Calculated properties

crystal & space group & case & method & thickness needed to block 193 nm light to OD 3 [nm] & Re(ñ) of the film at 193 nm & k$_{film}$(193 nm) \\
\hline
UAu2Sn & I4/mmm & gap: HSE06 & r2SCAN, with independent particles & 56 & 1.52 & 1.95 \\